Crystal, Symmetry, System, Theory, Remark, Result
TiMoRe, Cmcm, -, r²SCAN, -, states at the Fermi level 0.42 per eV per atom
MgAlO(PO4), P21/c, at 600 K, r²SCAN, -, lattice thermal conductivity (a) 4.3 W/(m K); lattice thermal conductivity (b) 4.7 W/(m K); lattice thermal conductivity (c) 5.1 W/(m K)
Eu2OCl3, C2/m, -, r²SCAN, -, magnetisation 1.03 T; spin polarisation at Fermi level 100 %
RhZr6Br15, Im-3m, -, r²SCAN+rVV10, -, energy above hull 0.0 meV/atom; cohesive energy 4.45 eV/atom; density 4.93 g/cm³
Ca4AsNSe, I4mm, -, r²SCAN+SOC, -, undoped Seebeck coefficient (600 K) -299 μV/K; undoped Seebeck coefficient (900 K) -215 μV/K
Ca6GaN5, P6_3/mcm, 600 K, r²SCAN, -, lattice thermal conductivity within one 100 nm grain (a) 1.8 W/(m K); lattice thermal conductivity within one 100 nm grain (b) 1.8 W/(m K); lattice thermal conductivity within one 100 nm grain (c) 2.0 W/(m K)
taaffeite (Mg3BeAl8O16), -, -, r²SCAN, signs depend on the cell's orientation, piezoelectric stress coefficient (e15) -0.02 C/m²; piezoelectric stress coefficient (e31) 0.05 C/m²; piezoelectric stress coefficient (e33) -0.02 C/m²
ScNi5Si2, Immm, -, r²SCAN, -, volume 12.4 Å³/atom
AgCdInS3, Cm, mobile holes (h⁺), HSE06+SOC, -, highest power factor over relaxation time (300 K) 12 ×10¹⁰ W/(m K² s); highest power factor over relaxation time (600 K) 23 ×10¹⁰ W/(m K² s); highest power factor over relaxation time (900 K) 32 ×10¹⁰ W/(m K² s)
monoclinic InVO4(001) surface, C2/m, "outermost layer 2 O, subsurface In, from the bulk band edges", r²SCAN, -, surface electron affinity 4.35 eV
alpha-Al2O3, R-3c, vacant Al site, HSE, v_Al(+3) can rearrange into a lower defect; the host may rearrange around v_Al(+3); v_Al can rearrange into a lower defect; shallow levels aren't counted, highest stable charge 3 e
TiHg2, P6/mmm, -, "PBEsol+DMFT at 600 K with a fixed double counting, paramagnetic", -, "paramagnet's gap by DMFT 0.0 eV; mass enhancement by DMFT 1.83; electronic heat capacity coefficient γ by DMFT, per formula unit 15.1 mJ/(mol K²); largest instantaneous local moment along one axis by DMFT 1.97 μB; paramagnet's largest lasting local moment along one axis by DMFT 0.94 μB"
Ac2AgPuO8, P-1, -, r²SCAN, -, magnetisation 0.061 T
NbVC2, Pmmm, 3/3 SL, GGA-PBEsol, -, density of states within about 0.4 eV of the Fermi level 0.488 states/eV per atom; shear modulus (Hill average) 203.7 GPa; Young's modulus (Hill average) 503.7 GPa; Poisson's ratio (Hill average) 0.236; longitudinal speed of sound in a polycrystal 9.174 km/s; transverse speed of sound in a polycrystal 5.391 km/s
Yb2(C2O4)(HPO3)2·4H2O(100) surface, P-1, "outermost layer OH (out of OH2), subsurface H (out of OH2) and O", r²SCAN, -, moment within spheres of topmost atoms (Yb) 0.93 μB
SrPtCu2, R3m, -, r²SCAN, -, resistivity times mean free path along worst axis 28.8 ×10⁻¹⁶ Ω m²
Li6CuB4O10, P-1, -, r²SCAN, -, "rms displacement at 298 K (Li, a) 0.122 Å; rms displacement at 298 K (Li, b) 0.115 Å; rms displacement at 298 K (Li, c) 0.109 Å; rms displacement at 298 K (Cu, a) 0.109 Å; rms displacement at 298 K (Cu, b) 0.089 Å; rms displacement at 298 K (Cu, c) 0.072 Å"
C8H6Se2, P2_1/c, at 2 GPa, LDA, -, volume 10.1 Å³/atom
NaCaAs, F-43m, -, GGA-PBEsol, -, volume 27.1 Å³/atom
B2 CoAl, Pm-3m, -, r²SCAN+SOC, -, density of states within about 0.2 eV of the Fermi level 0.384 states/eV per atom
Ta5Mn4Ru, P4/mmm, -, r²SCAN, -, bulk modulus 259 GPa
Fr2AgAsI6, Fm-3m, -, r²SCAN+rVV10, -, energy above hull 17 meV/atom; density 5.81 g/cm³; formation energy with spin-orbit coupling -0.852 eV/atom
BaBiO(AsO4), C2/m, -, r²SCAN, -, energy above hull 30 meV/atom; cohesive energy 4.65 eV/atom; density 6.54 g/cm³; formation energy with spin-orbit coupling -1.918 eV/atom
HfZrW4, F-43m, -, r²SCAN, -, absorption of a small sphere in water (400 to 700 nm) 9.3 μm²/μm³; absorption of a small sphere in water (700 to 1350 nm) 3.3 μm²/μm³
La2SeS2, P-3m1, -, r²SCAN+rVV10, -, gap slope with pressure 5.1 meV/GPa; calculated gap slope with log volume -0.31 eV; calculated least direct gap slope with log volume 1.86 eV; hydrostatic bulk modulus 60.4 GPa
Rb2(OH)Br, P21/m, -, r²SCAN+rVV10 and r²SCAN, -, electron Frohlich coupling 3.41; electron polaron binding 90 meV; electron polaron mass 0.83 m_e; mean longitudinal polar phonon 25 meV
La3Ni4, Immm, -, r²SCAN, -, resistivity times mean free path along worst axis 28.1 ×10⁻¹⁶ Ω m²
MgMnO3 ilmenite, -, -, r²SCAN+U, -, elastic constant (C15) 2.0 GPa
C14H28Co3N6O20P4, P-1, "neutral vacant N site, Wyckoff 2i, x = 0.04, y = 0.42, z = 0.65, nitrogen-rich growth", r²SCAN+rVV10, -, unrelaxed formation energy 8.46 eV
C16H6O8Pb2, C2/m, holes, HSE06+SOC, -, Seebeck coefficient at 600 K (doping 1e+18 per cm³) 654 μV/K; Seebeck coefficient at 600 K (doping 1e+19 per cm³) 456 μV/K; Seebeck coefficient at 600 K (doping 1e+20 per cm³) 257 μV/K; Seebeck coefficient at 600 K (doping 1e+21 per cm³) 63 μV/K
Al(111)/WSe2(0001) junction, -, -, r²SCAN+rVV10, -, shortest distance across 3.38 Å; interface dipole -0.149 eV
Cmmm Ta5B6(010) on P63/mmc Zr2InN(0001), -, -, r²SCAN+rVV10, -, shortest distance across 2.17 Å